Simulation summary

Compound; Symmetry; Functional; Result
MgHf₃N₄; Pm-3m; r²SCAN; "conventional cell volume 90.24 Å³; number of formula units Z 1; volume per atom 11.28 Å³"
In₃Al₃P₂Sb₄; P3m1; MACE-MPA-0 (machine-learned potential); "volume of the unit cell 356.1 Å³; number of formula units Z 1"
Nd₃Se₂I₅; Pnma; r2SCAN+rVV10; "cell volume V 1344 Å³; number of formula units Z 4"
Ba4NiAu; C2/m; PBEsol; unit-cell volume (12 atoms) 521.6 Å³
ordered Cd₀.₇₅Hg₀.₂₅S; Amm2; r²SCAN; cell volume (16 atoms) 430.7 Å³
Cd₂HgS₃; Cmc2₁; PBEsol; "unit cell volume 600.8 Å³; number of formula units Z 4"
CsCl-type TlI; Pm-3m; SevenNet-l3i5 (machine-learned potential); "unit-cell volume 77.88 Å³; number of formula units Z 1"
CAl4F6O; R3m; rVV10; conventional cell volume (hexagonal axes, Z = 3) 668.9 Å³
Rb₃AuBr₂; I4/mmm; HSE06; unit cell volume (Z = 2) 521.3 Å³
Fe₅Pd; P4/mmm; r²SCAN; "conventional cell volume 74.82 Å³; number of formula units Z 1; volume per atom 12.47 Å³"
Cu₅Zn₂Ga; I4/mmm; r²SCAN; "conventional cell volume 197.3 Å³; number of formula units Z 2; volume per atom 12.33 Å³"
NH4FeBr3; P1; r2SCAN+U+rVV10; "conventional cell volume 295.9 Å³; number of atoms in the cell 18"
ZrPtSi; Pnma; r²SCAN; "unit cell volume 196.2 Å³; number of formula units Z 4"
ordered PtSi₀.₇₅Ge₀.₂₅; R3m; HSE06; "unit-cell volume (hexagonal axes) 361.2 Å³; number of atoms in the cell 24; volume per atom 15.05 Å³"
CdZn₃Se₃Te; P3m1; Stillinger-Weber (force field); "unit-cell volume 201.9 Å³; number of formula units Z 1"
ferruccite (NaBF4); Cmcm; revPBE; "unit cell volume (24 atoms) 338.6 Å³; volume per atom 14.11 Å³"
ordered Ga₀.₇₅Al₀.₂₅; Pm-3m; PBEsol; "cell volume 68.80 Å³; number of atoms in the cell 4; volume per atom 17.20 Å³"
Cr23C6-type Fe23B6; Fm-3m; r²SCAN; "unit cell volume 1213 Å³; number of atoms in the cell 116; volume per atom 10.46 Å³"
BaMnV₂O₈; C2/c; r2SCAN+U; "unit-cell volume (Z = 4) 703.7 Å³; volume per atom 14.66 Å³"
Hf₄ZnN₂; R-3m; r²SCAN; unit cell volume (hexagonal axes, Z = 3) 324.0 Å³
NaFeV2O7; P2/c; PBE+U; "unit cell volume 286.0 Å³; number of formula units Z 2"
Na₂Se₂O₇; P-1; HSE06; "volume of the conventional unit cell 324.7 Å³; number of formula units Z 2"
CsAgTe; P-6m2; PBEsol; "unit cell volume 108.1 Å³; number of formula units Z 1"
Li₂BeSn; F-43m; LDA; conventional cell volume (Z = 4) 222.2 Å³
rock-salt cadmium monosulfide; -; SevenNet-0+D3(BJ) (machine-learned potential); "cell volume V 160.4 Å³; number of atoms in the cell 8"
DyNi₂Al₃; P6/mmm; PBE; unit cell volume (18 atoms) 285.7 Å³
BaZrO3; I4/mcm; PBEsol; "cell volume V 291.8 Å³; number of atoms in the cell 20"
IrPt; Pm-3m; HSE06; "conventional cell volume 29.71 Å³; number of atoms in the cell 2"
K₂HCl; P4/mmm; LDA; "unit-cell volume 103.5 Å³; number of formula units Z 1; volume per atom 25.88 Å³"
Rh3P3ICl5; P31m; rVV10; "volume of the unit cell 259.8 Å³; number of atoms in the cell 12"
In₂GaP₃; C2/m; r²SCAN; cell volume V (Z = 2) 233.4 Å³
MgAg5Ga6; C2/m; PBEsol; "unit cell volume 404.5 Å³; number of formula units Z 2"